Calculated properties

Ta2MnCo3 [R-3m]; r²SCAN (remark: the magnetic order is undecided); magnetic moment: 3.69 μB per formula unit
Nd$_{2}$Sn$_{2}$O$_{7}$ [Fd-3m, cubic]; r²SCAN (remark: 4f moments left out); magnetic moment: 0.00 μB per formula unit
rutile-type OsO$_{2}$; revPBE; magnetic moment: 0.00 μB per formula unit
Li2AgNiO3 [Pm]; PBE+U (remark: another spin order may be lower); magnetic moment: 1.50 μB per formula unit
Ti2MoGeC [Cmcm]; GGA-PBEsol; magnetic moment: 0.00 μB per formula unit
Al$_{2}$Te$_{3}$ [Imm2, orthorhombic]; r2SCAN+rVV10; magnetic moment: 0.00 μB per formula unit
SbTeI [P3m1, trigonal]; r2SCAN+rVV10; magnetic moment: 0.00 μB per formula unit
SiB$_{2}$O$_{5}$ [Ama2, orthorhombic]; r²SCAN; magnetic moment: 0.00 μB per formula unit
Mo$_{2}$CoNiPt$_{3}$ [I4mm, tetragonal]; r²SCAN (remark: the magnetic order is undecided); magnetic moment: 3.19 μB per formula unit
Ti$_{5}$Rh$_{6}$Cu [Immm, orthorhombic]; r²SCAN; magnetic moment: 0.00 μB per formula unit
Sc3Co5B2 [P4/mbm]; r²SCAN; magnetic moment: 0.22 μB per formula unit
MoH$_{2}$S$_{2}$ [P-6m2, hexagonal]; r2SCAN+rVV10; magnetic moment: 0.00 μB per formula unit
GdFe$_{3}$O$_{6}$ [P2$_{1}$/c, monoclinic]; r²SCAN; magnetic moment: 0.00 μB per formula unit
FeCoC$_{2}$O$_{6}$ [R-3, rhombohedral]; GGA-PBEsol (remark: another spin order may be lower); magnetic moment: 7.0 μB per formula unit
CdGa$_{4}$As$_{4}$Se [R3m, rhombohedral]; HSE06+D3; magnetic moment: 0.00 μB per formula unit
LiTiPtIn [F-43m, cubic]; r²SCAN; magnetic moment: 0.00 μB per formula unit
Ba$_{3}$NpO$_{6}$ [C2/m, monoclinic]; r2SCAN+U; magnetic moment: 0.00 μB per formula unit
SrAgAs [P6$_{3}$/mmc, hexagonal]; r2SCAN+rVV10; magnetic moment: 0.00 μB per formula unit
Ca$_{4}$Sb$_{2}$O$_{9}$ [P-3c1, trigonal]; r²SCAN; magnetic moment: 0.00 μB per formula unit
Fe$_{2}$Al$_{2}$Si$_{3}$ [Im-3m, cubic]; r²SCAN; magnetic moment: 0.00 μB per formula unit
melilite-type Ca$_{2}$MgGe$_{2}$O$_{7}$; r²SCAN; magnetic moment: 0.00 μB per formula unit
Fe$_{2}$Pd$_{6}$Cu [Fmmm, orthorhombic]; r²SCAN; magnetic moment: 8.67 μB per formula unit
Zr$_{5}$Au$_{4}$Co [P4/mmm, tetragonal]; vdW-DF (remark: another spin order may be lower); magnetic moment: 0.96 μB per formula unit
Bi$_{6}$IrO$_{12}$ [R-3, rhombohedral]; r²SCAN; magnetic moment: 0.00 μB per formula unit
TaTi$_{2}$Fe$_{3}$Co$_{3}$Si$_{3}$ [Imm2, orthorhombic]; r²SCAN (remark: another spin order may be lower); magnetic moment: 4.00 μB per formula unit
TaMnSi$_{2}$ [Pbam, orthorhombic]; r²SCAN; magnetic moment: 0.00 μB per formula unit
half-Heusler NiMnSb [F-43m]; GGA-PBE; magnetic moment: 4.00 μB per formula unit
Li$_{3}$LaAs$_{2}$ [P-3m1, trigonal]; HSE06+D3; magnetic moment: 0.00 μB per formula unit
CaGa(HAsO$_{4}$)(AsO$_{4}$)·2H$_{2}$O [P2$_{1}$, monoclinic]; r2SCAN+rVV10; magnetic moment: 0.00 μB per formula unit
Np$_{2}$P$_{2}$H [Ibam, orthorhombic]; r²SCAN; magnetic moment: 6.99 μB per formula unit
ScMnF$_{5}$ [C2/c, monoclinic]; HSE (remark: other calculations of this phase find no net moment); magnetic moment: 5.00 μB per formula unit
Fe3Ni3Ga2 [Pmmm]; r²SCAN; magnetic moment: 0.00 μB per formula unit